Calculated properties

r²SCAN+rVV10 run on Ca2MgZn3 (R-3m) finished: crystal density = 3.92 g/cm3, energy above the lowest-energy combination of other phases = 52 meV/atom, cohesive energy of the solid = 2.09 eV/atom, electronic DOS g(E_F) = 0.57 per eV per atom
r²SCAN+rVV10 run on Ag4Te3 (Fd-3m, No. 227) finished: Ag-4d N(E_F) per eV per Ag atom = 0.068, Te-5s N(E_F) per eV per Te atom = 0.006, Te-5p N(E_F) per eV per Te atom = 0.31